At the DSH level, BeZnTeS (space group Cm) shows a computed Eg of 2.7 eV.

At the r2SCAN+rVV10 shifted to the HSE06 gap level, Sc3SeI4Cl3 (space group P3m1) shows a refractive index in the long-wavelength limit of 2.16, an optical dielectric constant of 4.68, a real part of the complex refractive index at 589 nm of 2.30, an optical anisotropy Δn in the long-wavelength limit of 0.122, a 589 nm birefringence of 0.170 and a photon energy at which the direct absorption coefficient reaches 1 μm⁻¹ of 2.86 eV.

According to r2SCAN, LuYVMnC3 (space group Cm) has a total magnetic moment per atom of 0.0 μB/atom.

According to r2SCAN, Zr2Cd (space group I4/mmm) has a zz component of the Zr electric-field-gradient tensor in its principal axis system of -1.10 ×10²¹ V/m², a η of the EFG at Zr of 0.00, a Zr quadrupolar coupling constant CQ (absolute value) of 4.69 MHz, a maximum zirconium nuclear quadrupole resonance (NQR) frequency of 1.41 MHz, a zz component of the Cd electric-field-gradient tensor in its principal axis system of -11.5 ×10²¹ V/m² and a η of the EFG at Cd of 0.00.

At the r2SCAN level, half-Heusler MgAuSn (space group F-43m) shows a lowest principal plasma energy of 6.85 eV, a ratio of the two largest principal plasma energies (smaller/larger) of 1, a flat-surface solar absorptance of 34 %, a visible light transmittance of a film 10 nm thick of 71 %, a −ε1/ε2 at 633 nm of 1.57 and an optical reflectivity at a wavelength of 633 nm of 66 %.

According to r2SCAN, Sc3ZnGa3Ge2 (space group P-62m) has a zz component of the Ge electric-field-gradient tensor in its principal axis system of -8.72 ×10²¹ V/m², a η of the EFG at Ge of 0.00, a Ge quadrupolar coupling constant CQ (absolute value) of 41.3 MHz and a maximum germanium nuclear quadrupole resonance (NQR) frequency of 6.89 MHz.

At the r2SCAN level, Ba2Pt6GaB (space group R-3m) shows a formation energy per atom of -0.7 eV atom⁻¹.

At the HSE06 level, Hf2SnSb3 (space group P-4m2) shows a lowest zone-center optical phonon frequency (negative if imaginary) of 57.40 cm⁻¹.

At the r2SCAN level, Pd13In3 (space group Amm2) shows an ωp of 4.35 eV, an rms band velocity at the Fermi level of 4.66 ×10⁵ m/s, a figure of merit ρ0λ of 13.2 ×10⁻¹⁶ Ω m², a smallest principal plasma frequency of 4.19 eV, a plasma frequency along the direction where it is highest of 4.48 eV and a resistivity–mean free path product along the best axis of 12.6 ×10⁻¹⁶ Ω m².

At the r2SCAN+D3(BJ) level, InSbS3 (space group Pmn21) (in the BiSbS3 lattice) (remark: doubtful: a control may not isolate what it is meant to, or may not be quite as described) shows a lowest zone-center optical phonon frequency (negative if imaginary) of -50.52 cm⁻¹.

At the r2SCAN+U level, BaMn2V2O8 (space group I41/acd) shows a F_vib including zero-point energy at 50 K of 66 meV per atom, a F_vib including zero-point energy at 100 K of 64 meV per atom, a F_vib including zero-point energy at 200 K of 54 meV per atom, a F_vib including zero-point energy at 298 K of 35 meV per atom, a F_vib including zero-point energy at 600 K of -57 meV per atom and a F_vib including zero-point energy at 1000 K of -234 meV per atom.

According to r2SCAN+U shifted to the HSE06 gap, KFeCl3 (space group Pnma) has a refractive index n along [100] at λ = 589 nm of 1.78, a nb(589 nm) of 1.80 and a refractive index n in the crystallographic c direction at λ = 589 nm of 1.80.

According to r2SCAN+rVV10, YSbOSe2 (space group P4/nmm) has a DOS at EF of 0.010 per eV per atom.

At the r2SCAN+rVV10 level, rhombohedral LaAlO3(10-14) deposited on monoclinic Cu2SiSe3(010) shows a work of separation of 1.54 J m-2, a shortest interatomic distance across the interface of 1.67 Å and an interface dipole Δ of -2.04 eV.

At the r2SCAN+rVV10 level, La2Cl5 (space group P21/m) (T/K = 300) shows a median mean free path of heat carriers of 29 nm, a median group speed of heat-conducting phonon modes of 2.0 km/s and a median lifetime of heat-carrying phonons of 12 ps.

According to r2SCANh, Ca2GaPbN (space group P21/m) has a computed Eg of 0.0 eV.